First-principles data

Q: What does r2SCAN give for monoclinic Cs4Pb2Sn3 (P21)?
A: The cell volume is 884.9 Å³, the number of formula units Z is 2 and the volume per atom is 49.16 Å³.

Task: estimate the PBEsol result for rhombohedral Pb3ZnS2Se2 (R3m).
Answer: cell volume (hexagonal axes) 584.0 Å³ and number of formula units Z 3

Task: estimate the r2SCAN result for hexagonal Hf4ZrAl (P-6).
Answer: cell volume 127.6 Å³ and number of atoms in the cell 6

Task: estimate the PBE result for trigonal PbSbAsO6 (P312).
Answer: cell volume (9 atoms) 128.2 Å³

Q: What does r2SCAN give for NiIn2 (P-3m1)?
A: The cell volume (Z = 1) is 57.62 Å³.

Task: estimate the MEAM (force field) result for tetragonal MnCo4Ni3 (P-4m2).
Answer: cell volume 89.25 Å³ and number of atoms in the cell 8

Task: estimate the LDA result for tetragonal lanthanum oxychloride (P4/nmm).
Answer: cell volume 110.0 Å³ and number of formula units Z 2

Task: estimate the r2SCAN result for VSi4C5 (R3m).
Answer: cell volume (hexagonal axes, Z = 3) 318.8 Å³

Q: What does HSE03 give for perovskite rubidium calcium hydride?
A: The cell volume (Z = 1) is 92.99 Å³.

Task: estimate the r²SCAN+D3(BJ) result for tetragonal SnCuO2 (P4mm).
Answer: cell volume (Z = 1) 63.08 Å³ and volume per atom 15.77 Å³

Q: What does r2SCAN give for antifluorite potassium selenide?
A: The cell volume (12 atoms) is 454.3 Å³.

Task: estimate the LDA result for rhombohedral gallium phosphide (GaP) (R-3m).
Answer: cell volume (hexagonal axes) 237.1 Å³ and number of atoms in the cell 12